Computed values

According to r2SCAN meta-GGA, HfPdSi (Pnma, no. 62) has a lowest optical phonon at the zone centre (negative if imaginary) of 101.0 cm⁻¹, a mean linear thermal expansion coefficient at 300 K of 8.155 10⁻⁶/K, a mean Grüneisen parameter at 300 K of 1.903, a heat capacity at constant pressure at 300 K of 69.00 J/(mol K) and an entropy at 298.15 K of 89.97 J/(mol K).